DFT results

When Mg₂PdO₄ (Imma) is calculated with DFT-r2SCAN, the bulk modulus K is 153 GPa.

We ran rVV10 on C4N5Se3 (P-1) (at 4.5 GPa) and found that its volume is 13 Å^3/atom.

We ran G₀W₀@r²SCAN on Y₂PtGeRu₂O₁₂ (P312) (start: r²SCAN) and found that its QP gap Eg from r2SCAN-based G0W0 is 1.75 eV, its exchange splitting of the conduction band minimum from G0W0 on top of r2SCAN is 0.00 eV and its spin splitting ΔE_VBM (G₀W₀/r²SCAN) is 0.00 eV.

We ran r²SCAN+rVV10 on Mg₃VS₄ (R3̄m) and found that its modulus of rigidity is 59 GPa and its Young's modulus (Y) is 145 GPa.

We ran DD-r²SCANH on Ba₂ScAgO₄ (P4/mmm) and found that its theoretical band gap is 3.8 eV.

We ran DFT (LDA) on La6In2Al (P-62m) and found that its mean density of states in a window of roughly ±0.2 eV centred on EF is 1.344 states/eV per atom.

We ran DFT-PBEsol on dibarium stannate (Pbam) and found that its average electronic part of the relative permittivity is 4.447 and its zero-frequency electronic refractive index (directional average) is 2.109.

When Sc4RuRh3 (Pmmm) is calculated with DFT-r2SCAN, the bare Drude plasma energy is 4.81 eV, the lowest unscreened intraband plasma energy over electric-field directions is 4.65 eV, the lowest plasmon energy is 11.04 eV, the −ε1/ε2 at 633 nm is 0.51, the percentage of solar radiation absorbed by an opaque slab is 41 % and the luminous transmittance of a 10 nm thick film is 43 %.

When Ta₄GaGe (P4/mcc) is calculated with DFT-r2SCAN, the principal component of the electric field gradient at the tantalum site is 12.5 ×10²¹ V/m², the asymmetry parameter of the electric field gradient at Ta is 0.10, the magnitude of the Ta quadrupole coupling constant is 958 MHz, the highest nuclear quadrupole resonance frequency of tantalum is 205 MHz, the principal component of the electric field gradient at the gallium site is 7.32 ×10²¹ V/m² and the asymmetry parameter of the electric field gradient at Ga is 0.00.

When CaLa₅S₆ (C2/m) is calculated with r²SCAN+rVV10, the electron occupation of the 5d subshell per lanthanum atom is 2.1, the electron occupation of the 4f subshell per lanthanum atom is 0.2, the occupied La 4f band centre relative to EF is -2.69 eV, the electron occupation of the 3p subshell per sulfur atom is 4.6 and the occupied S 3p band centre relative to EF is -4.61 eV.

When Ca₂NiSi (Amm2) is calculated with DFT-r2SCAN, the ε2 at 0.5 eV excluding the intraband (Drude) term is 17, the ε2 at 0.75 eV excluding the intraband (Drude) term is 25, the ε2 at 1 eV excluding the intraband (Drude) term is 16, the ε2 at 1.25 eV excluding the intraband (Drude) term is 11, the ε2 at 1.5 eV excluding the intraband (Drude) term is 12 and the ε2 at 2 eV excluding the intraband (Drude) term is 11.

When PdH₂I₄ (P1̄) is calculated with r²SCAN+rVV10, the electron effective mass is 1.20 m0.